First-principles data

[r²SCAN] Ca2TiSnGe2O10 (P-1): cell volume (16 atoms) = 198.7 Å³
[r²SCAN] CaPd3O4 (#223): cell volume (16 atoms) = 191.2 Å³
[rev-vdW-DF2] CsCl2 (I4/mmm): cell volume (12 atoms) = 459.6 Å³
[r²SCAN] Pb3MgSe2Te2 (#160): cell volume (hexagonal axes) = 718.3 Å³, number of formula units Z = 3
[r²SCAN+SOC] Ca4Cu3AuGa2 (#8): cell volume = 421.3 Å³, number of atoms in the cell = 20, volume per atom = 21.06 Å³
[r²SCAN] Sr2Cu2CoO2S2 (#139) (remark: doubtful: the run may have ended in a false, metastable or unconverged electronic or spin state): cell volume = 281.4 Å³, number of formula units Z = 2
[HSE06] CdIn2SiP4 (I-4): cell volume (Z = 2) = 374.1 Å³, volume per atom = 23.38 Å³
[r²SCAN+SOC] Pd3CuZn (Cmcm): cell volume = 276.8 Å³, number of atoms in the cell = 20, volume per atom = 13.84 Å³
[r²SCAN] AgCO3 (#15): cell volume (20 atoms) = 233.4 Å³
[r²SCAN] LuNi2Bi (#225): cell volume = 272.0 Å³, number of atoms in the cell = 16, volume per atom = 17.00 Å³
[SevenNet-l3i5 (machine-learned potential)] LuCuSnS3 (#11): cell volume (Z = 2) = 254.2 Å³, volume per atom = 21.19 Å³
[r²SCAN+rVV10] MoTiSe3Te (#8): cell volume = 270.5 Å³, number of formula units Z = 2
[PBE] Al3InSbAs3 (#160): cell volume (hexagonal axes) = 636.0 Å³, number of atoms in the cell = 24
[HSE06] MnFeNiGa (#216) (remark: doubtful): cell volume = 210.2 Å³, number of atoms in the cell = 16
[PBE+U] Li2NiTa2O7 (Cmcm): cell volume = 545.3 Å³, number of atoms in the cell = 48
[PBEsol] MgZnSe2 (R3m): cell volume (hexagonal axes, 12 atoms) = 291.1 Å³